{"formula": "hexagonal Y2Co3Al", "sg": "P63/mmc, #194", "xc": "r2SCAN", "Im ε_inter at ħω = 0.5 eV": 66, "Im ε_inter at ħω = 0.75 eV": 51, "Im ε_inter at ħω = 1 eV": 46, "Im ε_inter at ħω = 1.25 eV": 35, "Im ε_inter at ħω = 1.5 eV": 30, "Im ε_inter at ħω = 2 eV": 21}
{"formula": "cubic LiPd2Pb", "sg": "Fm-3m, #225", "xc": "r2SCAN", "Im ε_inter at ħω = 3 eV": 6.5, "Im ε_inter at ħω = 5 eV": 6.0}
{"formula": "hexagonal Ba2Sr3In5Sn", "sg": "P-6m2, #187", "xc": "r2SCAN", "Im ε_inter at ħω = 3 eV": 12, "Im ε_inter at ħω = 5 eV": 4.2}
{"formula": "cubic InIr4Se8", "sg": "F-43m, #216", "xc": "r2SCAN", "Im ε_inter at ħω = 3 eV": 10, "Im ε_inter at ħω = 5 eV": 9.2}
{"formula": "RhAuZn2", "sg": "P4/mmm", "xc": "r2SCAN", "Im ε_inter at ħω = 3 eV": 7.8, "Im ε_inter at ħω = 5 eV": 7.6}
{"formula": "hexagonal Mg2NiSi", "sg": "P63/mmc, #194", "xc": "r2SCAN", "Im ε_inter at ħω = 0.5 eV": 23, "Im ε_inter at ħω = 0.75 eV": 9.9, "Im ε_inter at ħω = 1 eV": 8.1, "Im ε_inter at ħω = 1.25 eV": 7.1, "Im ε_inter at ħω = 1.5 eV": 17, "Im ε_inter at ħω = 2 eV": 17}
{"formula": "CaPd3V4O12", "sg": "R-3", "xc": "r2SCAN+U", "Im ε_inter at ħω = 3 eV": 4.7, "Im ε_inter at ħω = 5 eV": 8.2}
{"formula": "Ca2Ir4ZnAs3", "sg": "P-4m2", "xc": "r2SCAN", "Im ε_inter at ħω = 3 eV": 11, "Im ε_inter at ħω = 5 eV": 6.0}